Na6 O5 Zr1 [I4mm, no. 107] / r²SCAN / average net Bader charge per Na atom 0.84 e / average net Bader charge per Zr atom 2.52 e / average net Bader charge per O atom -1.51 e
MoSi2-type Ti2Zn [I4/mmm, no. 139] / r²SCAN / average net Bader charge per Zn atom -1.14 e
monoclinic KYW2O8 / r²SCAN / average net Bader charge per K atom 0.88 e / average net Bader charge per Y atom 2.32 e / average net Bader charge per W atom 3.08 e / average net Bader charge per O atom -1.17 e
Mg2 Mn1 O6 Sb1 [P1, no. 1] / r2SCAN+U / average net Bader charge per Mg atom 1.76 e / average net Bader charge per Mn atom 1.86 e / average net Bader charge per Sb atom 3.03 e / average net Bader charge per O atom -1.40 e
Ba2 Se6 Tl3 U1 [C2/m, no. 12] / r2SCAN+rVV10 / average net Bader charge per Tl atom 0.54 e / average net Bader charge per Ba atom 1.44 e / average net Bader charge per U atom 1.99 e / average net Bader charge per Se atom -1.08 e